Compound & Symmetry & Method & Result \\
\hline
ScFeSi$_2$O$_7$ & C2, monoclinic & r2SCAN+U & cell volume V 243.8 Å³; number of atoms in the cell 22 \\
Pb$_3$Se$_2$Te & I4/mmm, tetragonal & PBEsol & conventional cell volume (Z = 2) 362.0 Å³; volume per atom 30.17 Å³ \\